Simulation summary

At the r2SCAN level, Pd3Au3In2 (space group Pmmm) (remark: doubtful: two programs disagree under PBEsol) shows a refractive index at 193 nm of 1.443.
According to PBEsol, Ga2Al4P5As (space group P3m1) has a refractive index at 193 nm of 1.235, an extinction coefficient at 193 nm of 2.758 and a long-wavelength refractive index (mean over directions) of 3.055.